Simulation summary

formula	symmetry	system	theory	remark	result
CoHfAs2	P-3m1, trigonal	-	r²SCAN	-	theoretical density 9.47 g/cm3; E_hull (compound itself excluded from the hull) 53 meV/atom; E_coh per atom 4.85 eV atom⁻¹; total density of states (TDOS) at EF 0.47 per eV per atom
Na3BO3	Cmc2_1, orthorhombic	-	GGA-PBEsol	-	theoretical density 2.52 g/cm3
ordered Na0.5Li0.5Br	Pmn2_1, orthorhombic	-	HSE	-	theoretical smallest direct gap 5.25 eV
ordered W0.5Mo0.5S2	-	2D form, +4% biaxial strain in its plane	optB88-vdW	-	strain energy per atom 46.28 meV/atom; average in-plane stress σ2D (+ tensile, − compressive) 5.771 N/m
BiMgNa	P6_3mc, hexagonal	-	r²SCAN+rVV10, at 0 K, by one route	-	spontaneous polarization Ps 21.3 μC cm⁻²
PtPbF8	R-3, rhombohedral	no spin	r²SCAN+rVV10	-	mean atomic volume 12.3 Å3/atom
AlGa3N3As	P3m1, trigonal	-	LDA	-	theoretical band gap 0.00 eV
NiIr	P-3m1, trigonal	-	PET-OMat-S (machine-learned potential)	-	minimum optical phonon frequency ω_min at the Γ point (imaginary modes negative) 99.18 1/cm
NiP8	C2/m, monoclinic	-	HSE	-	theoretical band gap 0.79 eV
HfPbO3	R3c, rhombohedral	-	r²SCAN	without LO-TO splitting	top zone-centre optical mode 807 1/cm
Cd2BaP2	P-3m1, trigonal	-	r²SCAN+rVV10	-	theoretical density 5.56 g/cm3; E_coh per atom 3.15 eV atom⁻¹
W2Os2Pt	Cmcm	-	r²SCAN	-	formation enthalpy -0.12 eV atom⁻¹